hexagonal Li3BiSe3 (No. 173) | DFT (PBE) | unit cell volume (Z = 2) 394.2 Å³
cubic CsGaO2 (No. 227) | DFT (r2SCAN) | unit cell volume 594.6 Å³ | number of formula units Z 8
hexagonal InSb (No. 187) | TPSS | volume of the unit cell (Z = 1) 53.64 Å³ | volume per atom 26.82 Å³
trigonal RbNaAg2Se2 (No. 164) | hybrid DFT (HSE06) | unit cell volume (6 atoms) 156.2 Å³ | volume per atom 26.03 Å³
monoclinic Y5Rh2O12 (No. 12) | DFT (r2SCAN) | cell volume (Z = 2) 497.0 Å³
monoclinic Hf2TiNi2Pd2As4 (No. 6) | DFT (r2SCAN) | cell volume (11 atoms) 180.7 Å³ | volume per atom 16.43 Å³
orthorhombic KFeO2 (No. 46) | BEEF-vdW | unit cell volume (16 atoms) 266.1 Å³ | volume per atom 16.63 Å³
monoclinic Mg3Co2Ga7 (No. 15) | DFT (r2SCAN) | volume of the unit cell (48 atoms) 779.0 Å³ | volume per atom 16.23 Å³